Formula  Space group  System  Functional  Remark  Emission FWHM at 300 K for electron capture in charge state +2 [eV]
Ge4Se3S  P-1, No. 2  zirconium dopant on a germanium site (Zr_Ge), site 2i at 0.24 0.62 0.62  DD-RSH-CAM  further charges may be stable  0.25